Q: What does rVV10 give for ZrTa3Si3GeTe4 in No. 8?
A: The unit cell volume (24 atoms) is 537.5 Å³.

Q: What does PET-OMAD-S (machine-learned potential) give for vanadium(V) oxide in No. 59 (remark: doubtful: it relaxed to a cell whose proportions differ from the given one's by over 8%)?
A: The unit cell volume (14 atoms) is 179.8 Å³ and the volume per atom is 12.84 Å³.

Task: estimate the DFT (PBEsol) result for BaScAuSe3 in No. 11.
Answer: unit cell volume (Z = 2) 296.2 Å³

Q: What does DFT (PBE) give for CdHgS2 in No. 156?
A: The unit cell volume is 106.3 Å³ and the number of formula units Z is 1.

Task: estimate the r2SCAN meta-GGA result for Be11PtSe12 in No. 43.
Answer: unit cell volume 4627 Å³, number of formula units Z 8 and volume per atom 24.10 Å³

Q: What does r2SCAN meta-GGA give for InAlCl4 in P21/c?
A: The unit cell volume is 717.8 Å³, the number of atoms in the cell is 24 and the volume per atom is 29.91 Å³.

Q: What does r2SCAN meta-GGA give for lithium carbodiimide in No. 139?
A: The unit cell volume is 116.4 Å³, the number of formula units Z is 2 and the volume per atom is 11.64 Å³.

Q: What does HSE06+D3 give for FrBeHBr2 in No. 19?
A: The unit cell volume is 548.4 Å³, the number of atoms in the cell is 20 and the volume per atom is 27.42 Å³.

Q: What does r2SCAN meta-GGA give for In3GaP4 in No. 215?
A: The unit cell volume is 194.7 Å³, the number of formula units Z is 1 and the volume per atom is 24.34 Å³.

Q: What does HSE06 hybrid DFT give for YSc4AlN6 in P3m1?
A: The unit cell volume (Z = 1) is 135.7 Å³ and the volume per atom is 11.31 Å³.

Task: estimate the r2SCAN meta-GGA result for Cs3YF6 in No. 139.
Answer: unit cell volume (20 atoms) 506.0 Å³

Task: estimate the r2SCAN meta-GGA result for Mg2Ni3Rh in P63/mmc.
Answer: unit cell volume 161.8 Å³ and number of atoms in the cell 12

Q: What does r2SCAN+rVV10 give for Y4GaPTe2 in No. 10?
A: The unit cell volume (8 atoms) is 213.0 Å³.

Q: What does r2SCAN meta-GGA give for Cr3Fe2Si2 in No. 160?
A: The unit cell volume (hexagonal axes, Z = 3) is 235.4 Å³ and the volume per atom is 11.21 Å³.

Task: estimate the PET-OMAD-S+D3(BJ) (machine-learned potential) result for defect chalcopyrite zinc thiogallate.
Answer: unit cell volume 273.9 Å³ and number of formula units Z 2

Task: estimate the PET-MAD-S 1.6 (machine-learned potential) result for Sr2Ag2PBi in No. 156.
Answer: unit cell volume 160.7 Å³ and number of atoms in the cell 6

Q: What does DFT (PBEsol) give for ReC2 in P63/mmc?
A: The unit cell volume is 57.11 Å³, the number of formula units Z is 2 and the volume per atom is 9.518 Å³.

Task: estimate the r2SCAN+rVV10 result for Nb2Au in C2/m.
Answer: unit cell volume (Z = 4) 211.7 Å³

Q: What does r2SCAN meta-GGA give for V5W2Ir in No. 139?
A: The unit cell volume (Z = 2) is 222.1 Å³.

Task: estimate the MACE-MPA-0 (machine-learned potential) result for NiAl in R-3m.
Answer: unit cell volume (hexagonal axes) 157.5 Å³, number of formula units Z 6 and volume per atom 13.13 Å³

Task: estimate the r2SCAN meta-GGA result for Mg2GdLi in I4/mmm.
Answer: unit cell volume (8 atoms) 198.7 Å³ and volume per atom 24.84 Å³

Task: estimate the HISS result for Zr2O in No. 164.
Answer: unit cell volume (Z = 1) 47.46 Å³ and volume per atom 15.82 Å³

Q: What does DFT-LDA give for pyrite-type stannic oxide?
A: The unit cell volume (Z = 4) is 129.3 Å³ and the volume per atom is 10.77 Å³.

Q: What does rVV10 give for TaNi3 in P21/m?
A: The unit cell volume (16 atoms) is 201.6 Å³.